Simulation summary

When V2Ca6N6H (space group R-3) is calculated with DFT-r2SCAN, the energy above hull is 0.0 meV/atom, the cohesive energy is 4.77 eV/atom and the density is 3.22 g/cm³.
When AlScCa2O (space group P4/mmm) is calculated with DFT-r2SCAN, the absorption of a small sphere in water (400 to 700 nm) is 23 μm²/μm³ and the absorption of a small sphere in water (700 to 1350 nm) is 4.6 μm²/μm³.
We ran DFT-r2SCAN on K2CuC2O6 (space group Fdd2) and found that its rms displacement along one axis at 0 K (K) is 0.062 Å, its rms displacement along one axis at 0 K (Cu) is 0.045 Å, its rms displacement along one axis at 0 K (C) is 0.058 Å and its rms displacement along one axis at 0 K (O) is 0.070 Å.
When BaFe4O7 (space group Pmmn) is calculated with r2SCAN+U, the density is 4.90 g/cm³ and the energy above competing phases is 43 meV/atom.
We ran DFT-r2SCAN on Mg2MnSc2S6 (space group C2/m) (at 300 K) and found that its lattice thermal conductivity within one 100 nm grain (a) is 2.5 W/(m K), its lattice thermal conductivity within one 100 nm grain (b) is 1.9 W/(m K) and its lattice thermal conductivity within one 100 nm grain (c) is 2.0 W/(m K).
When MgScGaO4 (space group Imma) (at 300 K) is calculated with DFT-r2SCAN, the lattice thermal conductivity within one 100 nm grain (a) is 12 W/(m K), the lattice thermal conductivity within one 100 nm grain (b) is 13 W/(m K) and the lattice thermal conductivity within one 100 nm grain (c) is 11 W/(m K).
We ran DFT-r2SCAN on Cs3HSe2O8 (space group P2_1/m) and found that its mean on site force constant (Cs) is 33 N/m, its mean on site force constant (H) is 165 N/m, its mean on site force constant (Se) is 946 N/m and its mean on site force constant (O) is 262 N/m.
When TaSi2N4 (space group P6_3/mmc) is calculated with DFT-r2SCAN, the shear modulus is 81 GPa and the Young's modulus is 195 GPa.
When Ru vacancy in RuGa3 (space group P42/mnm) is calculated with r2SCAN with HSE06 band edges (remark: further charges may be stable), the transition level above valence band (0/-2) is 0.42 eV and the transition level below conduction band (0/-2) is 0.38 eV.
We ran SOGGA on Co3PtB2 (space group Fmm2) (remark: doubtful: it includes the strain energy of another functional's geometry) and found that its formation energy is -0.2 eV per atom.
We ran DFT-r2SCAN on a two-dimensional (2D) nanosheet of Ge4SeSTe2 (remark: doubtful) and found that its ionization potential is 4.2 eV.
When Pm-3m AuZn(110) on P-4m2 InGaP2(112) [zincblende (110)] is calculated with r2SCAN+rVV10 (remark: this method failed a lab check: work of separation), the work of separation is 1.49 J/m².
We ran r2SCAN with HSE06's shift on non-crystalline Al2O3-doped HfO2 (23.5 mol% Al2O3) (remark: a learned potential made the glass) and found that its computed Tauc gap is 5.609 eV and its refractive index at 633 nm is 1.964.
When LiScI4 (space group C2/m) is calculated with r2SCAN+rVV10, the hole mass (along b) is 0.55 m_e, the hole mass (at 5° from the normal to the bc plane) is 2.5 m_e and the hole mass (at 5° from c) is 7.0 m_e.
We ran r2SCAN+rVV10 on Rb2Te3 (space group Immm) and found that its distance to the next valence band is 0.21 eV.
We ran DFT-r2SCAN on InMgBr2Cl (space group P4/mmm) and found that its lowest optical phonon at the zone centre (negative if imaginary) is -30.80 cm⁻¹.